Computed values

formula, space group, functional, remark, result
SiC (carborundum), Imm2, GFN1-xTB (tight binding), doubtful: it relaxed to a cell whose proportions differ from the given one's by over 8%, volume of the conventional unit cell (Z = 10) 227.6 Å³
MgZnGe2O6, C2/c, r2SCAN, -, conventional cell volume 442.0 Å³; number of formula units Z 4
CsCuO2, Cmcm, PBEsol, -, unit cell volume (16 atoms) 343.7 Å³; volume per atom 21.48 Å³
Ca5V3O12F, P63/m, r2SCAN, -, unit-cell volume (Z = 2) 570.4 Å³
Au4GaBi2Sb, P2/m, r2SCAN, -, unit-cell volume 185.2 Å³; number of formula units Z 1
SrCaAs2, P-6m2, HSE06, -, unit cell volume 115.2 Å³; number of formula units Z 1
ScRhPtCu, Pmmm, r2SCAN, -, cell volume (Z = 1) 58.76 Å³
Hg8SeTe7, P3m1, PBEsol, -, volume of the conventional unit cell 541.0 Å³; number of formula units Z 1